Simulation summary

Q: What does DFT-r2SCAN give for GeAs2O7 (space group P-1)?
A: The C45 is -13.1 GPa, the C46 is -6.9 GPa and the C56 is 7.3 GPa.

Task: estimate the AM05 result for Sr3MgO (space group Pm-3m) (remark: doubtful).
Answer: density of states within about 0.2 eV of the Fermi energy 0.736 states/eV per atom

Q: What does r2SCAN+rVV10 give for MnSb4SeS6 (space group C2/m)?
A: The energy above hull (E_hull) is 27 meV/atom, the cohesive energy of the solid is 3.40 eV/atom, the theoretical density is 4.66 g cm⁻³ and the ΔH_f (incl. SOC) is -0.410 eV/atom.

Task: estimate the r2SCAN+rVV10 result for RbMnScTe3 (space group Cmcm).
Answer: energy above hull (E_hull) 0.0 meV/atom, cohesive energy of the solid 3.86 eV/atom, theoretical density 4.90 g cm⁻³ and ΔH_f (incl. SOC) -1.186 eV/atom

Task: estimate the DFT-r2SCAN result for ScRhGe (space group Pnma).
Answer: absorptive part of the interband relative permittivity at 0.5 eV 39, absorptive part of the interband relative permittivity at 0.75 eV 33, absorptive part of the interband relative permittivity at 1 eV 27, absorptive part of the interband relative permittivity at 1.25 eV 27, absorptive part of the interband relative permittivity at 1.5 eV 19 and absorptive part of the interband relative permittivity at 2 eV 17

Q: What does r2SCAN+rVV10 with HSE06 band edges give for a vanadium-on-Cd substitution in Cd2TeSe (space group P-4m2) (remark: further charges may be stable)?
A: The 0–0 transition energy for hole capture starting from charge state 0 is 0.91 eV, the Franck-Condon shift d_FC for capture of a hole by a center of charge 0 is 0.29 eV, the average vibrational quantum for hole capture by a center of charge 0 is 18 meV, the Huang–Rhys factor S (lower bound, hole capture, q = 0) is 15.9, the crossing-point barrier for nonradiative multiphonon hole capture by the center in charge state 0 is 0.34 eV and the luminescence peak if a centre of charge 0 captures a hole radiatively is 0.63 eV.

Task: estimate the DFT-r2SCAN result for Cu2Ta3S6 (space group Cmc2_1).
Answer: computed energy band gap 0.00 eV

Q: What does DFT-r2SCAN give for TiPdCuZn (space group F-43m)?
A: The Zn 3d electron count per atom (filled states) is 10 and the DOS-weighted average of E − E_F over occupied Zn 3d states is -7.30 eV.

Q: What does r2SCAN + spin-orbit coupling give for C6H4BrCu2N5 (space group Cc) (remark: The undoped crystal's own electrons and holes change the coefficient by 10 μV/K or more up to 10¹⁸ per cm³ at 900 K, and the second set's often at heavier doping and lower temperature too. Those values hang on the gap, and on giving electrons and holes the same relaxation time. r2SCAN usually makes a gap too narrow)?
A: The σ/τ in the direction of maximum conductivity at zero doping and T = 600 K is 3.4e-05 ×10¹⁸ per Ω m s, the σ/τ in the direction of maximum conductivity at zero doping and T = 900 K is 0.0032 ×10¹⁸ per Ω m s, the electrical conductivity divided by relaxation time (undoped, second-best conducting axis, 600 K) is 1.9e-05 ×10¹⁸ per Ω m s, the electrical conductivity divided by relaxation time (undoped, second-best conducting axis, 900 K) is 0.0015 ×10¹⁸ per Ω m s, the smallest principal value of intrinsic σ/τ at 600 K is 1.5e-05 ×10¹⁸ per Ω m s and the smallest principal value of intrinsic σ/τ at 900 K is 0.0014 ×10¹⁸ per Ω m s.

Q: What does r2SCAN with HSE06 band edges give for a K_Ba center in aragonite-type BaCO3 (at the defect's most favorable μ limit) (remark: further charges may be stable)?
A: The defect formation energy of the 0 charge state for E_F at the valence band edge is 0.79 eV and the defect formation energy of the -1 charge state for E_F at the valence band edge is 2.39 eV.

Task: estimate the DFT-r2SCAN result for LaAu2 (space group P6/mmm) (remark: metallic, and in good metals electrons carry most of the heat).
Answer: Wiedemann–Franz electronic thermal conductivity at 300 K 23 W m-1 K-1, Pugh's ratio B/G 5.15, longitudinal sound velocity 2.95 km s⁻¹, shear sound velocity 1.16 km s⁻¹, average sound speed v_avg 1.31 km s⁻¹, Debye characteristic temperature 135 K and theoretical minimum κ_L 0.35 W m-1 K-1

Task: estimate the DFT-r2SCAN result for Sc5SbAs4 (space group Immm).
Answer: ΔE_f -1.50 eV/atom

Task: estimate the r2SCAN with hybrid band edges result for GaN with an a-Zn0.6Sc0.4O1.03N0.11 overlayer (remark: a learned potential made the glass).
Answer: ΔE_v (barrier for holes) 0.135 eV

Q: What does DFT-r2SCAN give for the (10-12) facet of ZrTaB4 (space group P6/mmm)?
A: The work function is 4.28 eV.

Q: What does r2SCAN+rVV10 give for Ge3As2P (space group C2/m)?
A: The C44 is 25.3 GPa, the C55 is 22.5 GPa, the C66 is 36.1 GPa, the C15 is 16.3 GPa, the C25 is 8.9 GPa and the C35 is 20.0 GPa.

Task: estimate the DFT-r2SCAN result for Ba2Au2Al6Si3 (space group I4mm).
Answer: resistivity × MFP, worst axis 75.0 ×10⁻¹⁶ Ω m²